1. Ag₂KCs₂F₇ (I4/mmm, tetragonal): r2SCAN unscreened Drude plasma energy 2.27 eV, lowest of the three principal unscreened plasma energies 0.05 eV, lowest plasmon energy 2.02 eV, energy width of the transparent range above the plasmon 7.16 eV, plasmonic quality factor −ε1/ε2 at 633 nm 1.0, αs (opaque sample) 52 %
2. AgMn₂Ti₃ (P4/mmm, tetragonal): r2SCAN unscreened Drude plasma energy 3.48 eV, lowest of the three principal unscreened plasma energies 3.43 eV, lowest plasmon energy 11.10 eV, αs (opaque sample) 42 %, visible light transmission (VLT) through a 10 nm film 12 %, hyperbolic spectral bandwidth Δ(ħω) 0.00 eV
3. Pd2Pt5Al (I4/mmm): r2SCAN unscreened Drude plasma energy 4.56 eV, lowest of the three principal unscreened plasma energies 2.59 eV, lowest plasmon energy 21.88 eV, plasmonic quality factor −ε1/ε2 at 633 nm 0.61, αs (opaque sample) 28 %, visible light transmission (VLT) through a 10 nm film 16 %
4. Cu3Au2Zn6 (Imm2): r2SCAN unscreened Drude plasma energy 6.58 eV, lowest of the three principal unscreened plasma energies 6.18 eV, lowest plasmon energy 12.00 eV, plasmonic quality factor −ε1/ε2 at 633 nm 0.88, αs (opaque sample) 26 %, visible light transmission (VLT) through a 10 nm film 28 %